First-principles data

compound & space group & method & result \\
\hline
monoclinic Y$_3$Pd$_2$Ge$_4$ & C2/m & r2SCAN & stiffness matrix element C$_{46}$ 1.6 GPa \\
monoclinic Tl$_2$C$_2$O$_4$ & P2$_1$/c & r2SCAN & stiffness matrix element C$_{11}$ 22.7 GPa; stiffness matrix element C$_{12}$ 15.8 GPa; stiffness matrix element C$_{13}$ 15.0 GPa; stiffness matrix element C$_{22}$ 35.4 GPa; stiffness matrix element C$_{23}$ 13.6 GPa; stiffness matrix element C$_{33}$ 22.0 GPa \\